1. monoclinic Ir$_{3}$Y(100) surface (C2/m), 12.9 Å slab: HSE (remark: doubtful: it includes the strain energy of another functional's geometry) E$_{surf}$ 2.15 J/m2
2. monoclinic C$_{14}$H$_{12}$CoF$_{2}$O$_{6}$ (P2$_{1}$/c): r2SCAN+rVV10 mean atoms-in-molecules (AIM) charge on Co 1.47 e, mean atoms-in-molecules (AIM) charge on H 0.27 e, mean atoms-in-molecules (AIM) charge on C 0.31 e, mean atoms-in-molecules (AIM) charge on O -1.26 e, mean atoms-in-molecules (AIM) charge on F -0.70 e
3. YCuZn (C2/m), (010) surface, ending in YCuZn over YCuZn: r²SCAN Y surface-atom displacement along the outward normal, referenced to the slab center -0.11 Å, Zn surface-atom displacement along the outward normal, referenced to the slab center -0.02 Å, Cu surface-atom displacement along the outward normal, referenced to the slab center -0.10 Å
4. monoclinic Cl$_{6}$NaSnTi (C2/c): r2SCAN+U+rVV10 V$_{zz}$ at the Na nucleus 0.21 ×10²¹ V/m², quadrupole asymmetry parameter for sodium 0.04, size of the Na NMR quadrupolar coupling C$_{Q}$ 0.525 MHz, highest nuclear quadrupole resonance frequency of sodium 0.263 MHz, V$_{zz}$ at the Ti nucleus 8.80 ×10²¹ V/m², quadrupole asymmetry parameter for titanium 0.08